First-principles data

Bi2Ti4O11 (bismuth tetratitanate) in C2/c, Cl_O, at (0.18, 0.26, 0.72), Wyckoff 8f by hybrid DFT (HSE06) => ε(0/+) − E_v 3.60 eV, E_c − ε(0/+) 0.00 eV
sulvanite-type copper tantalum sulfide in P-43m, V_S by hybrid DFT (HSE06) => ε(0/+) − E_v 0.86 eV, E_c − ε(0/+) 2.06 eV, ε(−/0) − E_v 2.57 eV, E_c − ε(−/0) 0.35 eV
CaAl4S7 in Pmn21 by DFT (r2SCAN) => average atomic basin volume of calcium from Bader analysis 17.6 Å³, average atomic basin volume of aluminum from Bader analysis 5.1 Å³, average atomic basin volume of sulfur from Bader analysis 34.1 Å³
FeSi2 (iron disilicide) in P4/mmm, Ir_Si, site fraction 1/16 by hybrid DFT (HSE06) => DOS near E_F (about ±0.4 eV) 0.169 states/eV per atom
(100)-oriented BaGa2B2O7 surface in Cmcm, terminated by a half layer of BaO over B by DFT (r2SCAN) => occupied surface-state level above the bulk VBM 0.81 eV, tensile surface stress τ averaged over in-plane directions 0.5 N/m
SrMgP3O2N5 in P21/c, Al_Mg, in the growth limit that most favours this defect by r²SCAN with HSE06 band edges (remark: further charges may be stable) => energy of formation for net charge +1 with the electron chemical potential at the VBM -1.72 eV, energy of formation for net charge -1 with the electron chemical potential at the VBM 8.35 eV
NaCl(100) [Fm-3m]/NdOBr(001) [P4/nmm] interface, fit 2 by r²SCAN+rVV10 with HSE06 band edges (remark: 4f levels left out) => ΔE_v (NaCl relative to NdOBr) 0.240 eV, ΔE_c (NaCl relative to NdOBr) 1.43 eV
SrPb3V2O8 in Amm2 by DFT (r2SCAN) => DOS near E_F (about ±0.4 eV) 0.240 states/eV per atom, spin polarization near the Fermi level 97.52 %, maximum spin magnetic moment on a single atom 1.083 μB
HfTi2GaC in P4/mmm by DFT (r2SCAN) => principal EFG component V_zz at the Hf site -51.9 ×10²¹ V/m², asymmetry parameter of the electric field gradient at Hf 0.00, size of the Hf NMR quadrupolar coupling C_Q 4227 MHz, max. NQR freq. (Hf) 906 MHz, principal EFG component V_zz at the Ti site -13.4 ×10²¹ V/m², asymmetry parameter of the electric field gradient at Ti 0.16
Ca2VO3 in P-3m1 by r²SCAN+D3(BJ) (remark: not the ground state) => maximum spin magnetic moment on a single atom 2.400 μB
AlSnTaO6 in P-31c by DFT (r2SCAN) => E above hull 72 meV atom⁻¹, cohesive energy per atom 6.23 eV per atom, D_calc 7.29 g/cm^3, ΔH_f (incl. SOC) -2.686 eV per atom
La4Ni3Pt in Pmm2 by DFT (r2SCAN) => single-crystal elastic constant C44 29.1 GPa, single-crystal elastic constant C55 13.7 GPa, single-crystal elastic constant C66 16.4 GPa